DFT results

* HfTe5 in Cm: r2SCAN+rVV10 C46 0.6 GPa
* LiMoO2(PO4) in P2_1/c: r2SCAN C11 225 GPa, C12 25.3 GPa, C13 41.5 GPa, C22 73.2 GPa, C23 26.4 GPa, C33 111 GPa
* ZrCrB4 in Cmmm: r2SCAN C44 222 GPa, C55 220 GPa, C66 230 GPa
* YPt6Sn in P4/mmm: r2SCAN C11 262 GPa, C12 171 GPa, C13 172 GPa, C33 267 GPa, C44 86.8 GPa, C66 83.6 GPa
* Hg3ZrS2Cl6 in P2_1/c: r2SCAN+rVV10 C46 -4.3 GPa
* Ca2Fe2Co3C4 in Fmmm: r2SCAN C11 421 GPa, C12 104 GPa, C13 94.4 GPa, C22 281 GPa, C23 132 GPa, C33 442 GPa
* YSc3Zr2N6 in C2/m: r2SCAN C46 -0.4 GPa
* Pt5Ga in C2/m: r2SCAN C46 -10.1 GPa
* Hf4N3 in C2/m: r2SCAN C44 160 GPa, C55 133 GPa, C66 130 GPa, C15 2.6 GPa, C25 12.3 GPa, C35 -5.3 GPa
* Y2CoAl3 in P63/mmc: r2SCAN C11 175 GPa, C12 49.5 GPa, C13 42.2 GPa, C33 166 GPa, C44 55.7 GPa
* ordered ReSe0.5S1.5 in P-1: r2SCAN+rVV10 C44 11.3 GPa, C55 10.5 GPa, C66 89.2 GPa, C14 0.5 GPa, C15 0.2 GPa, C16 6.1 GPa
* MgAgAu4Zn2 in R-3m: r2SCAN C11 165 GPa, C12 104 GPa, C13 89.9 GPa, C33 175 GPa, C44 16.3 GPa, C14 -22.2 GPa
* C3H10ClN3S in P-1: r2SCAN+rVV10 C24 1.1 GPa, C25 -1.0 GPa, C26 -2.1 GPa, C34 0.8 GPa, C35 5.3 GPa, C36 -0.2 GPa
* ZnFe(CO3)2 in P-1: r2SCAN+U C11 266 GPa, C12 109 GPa, C13 82.8 GPa, C22 246 GPa, C23 83.2 GPa, C33 154 GPa
* Ca2CoRhO6 in P-1: r2SCAN+U C11 242 GPa, C12 141 GPa, C13 129 GPa, C22 250 GPa, C23 129 GPa, C33 245 GPa
* tetragonal Heusler Rh2CoSb: r2SCAN C11 282 GPa, C12 141 GPa, C13 168 GPa, C33 298 GPa, C44 95.1 GPa, C66 115 GPa